Calculated properties

1. Pb2 S1 Se3 (No. 42): HISS unit-cell volume 624.5 Å³, number of formula units Z 4, volume per atom 26.02 Å³
2. As1 In2 P1 (No. 115): r2SCAN+D4 conventional cell volume 107.2 Å³, number of formula units Z 1
3. Ca3SbCl3 (Pm-3m): SCAN volume of the conventional unit cell 209.1 Å³, number of formula units Z 1
4. beta-Sn (I41/amd): GGA-PBEsol unit-cell volume (4 atoms) 107.5 Å³
5. Mg1 O4 Sr3 (No. 221): SevenNet-l3i5+D3(BJ) (machine-learned potential) unit-cell volume (8 atoms) 124.9 Å³, volume per atom 15.62 Å³
6. Ir1 Sc1 Zn1 (No. 189): r²SCAN unit cell volume 147.2 Å³, number of atoms in the cell 9
7. niobium disulphide (No. 166): r2SCAN+D3(BJ) volume of the unit cell (hexagonal axes) 177.3 Å³, number of formula units Z 3
8. Ca2Ta2O7 (Fd-3m): r²SCAN unit-cell volume 1142 Å³, number of formula units Z 8